First-principles data

At the SevenNet-l3i5+D3(BJ) (machine-learned potential) level, 3R-WS2 shows a cell volume V (hexagonal axes) of 155.9 Å³ and a number of formula units Z of 3.
According to r2SCAN, Th3Mo2N7 (Pm) has a unit cell volume of 347.3 Å³ and a number of formula units Z of 2.
At the HSE06 level, Ca7HgGe16O40 (P1, triclinic) shows a unit cell volume (64 atoms) of 732.8 Å³.
According to rev-vdW-DF2, RhPt3 (Pm-3m, cubic) has a unit cell volume (Z = 1) of 60.37 Å³.
At the r2SCAN+rVV10 level, TlHgF3 (Pnma, orthorhombic) shows a cell volume V (20 atoms) of 350.2 Å³ and a volume per atom of 17.51 Å³.
At the r2SCAN+D3(BJ) level, Cs2NaNF6 (Fm-3m, cubic) shows a conventional cell volume of 618.7 Å³ and a number of formula units Z of 4.
At the PET-MAD-S 1.6 (machine-learned potential) level, Ba2IrO4 (I4/mmm, tetragonal) shows a conventional cell volume (Z = 2) of 214.6 Å³.
At the r2SCAN level, MnCo2Zn (Fm-3m) shows a unit cell volume (Z = 4) of 187.7 Å³ and a volume per atom of 11.73 Å³.
According to SOGGA11, Cu6ZnGa (P-6m2, hexagonal) has a unit cell volume of 106.2 Å³ and a number of atoms in the cell of 8.
According to PET-OMAD-S (machine-learned potential), Co2ZrSi2 (I4/mmm, tetragonal) has a cell volume of 131.4 Å³, a number of formula units Z of 2 and a volume per atom of 13.14 Å³.
At the SevenNet-l3i5 (machine-learned potential) level, CdZn4Se4Te (R3m) shows a unit cell volume (hexagonal axes, 30 atoms) of 775.9 Å³ and a volume per atom of 25.86 Å³.
According to r2SCAN, ZrRu2B (Fm-3m, cubic) has a unit cell volume of 217.1 Å³ and a number of atoms in the cell of 16.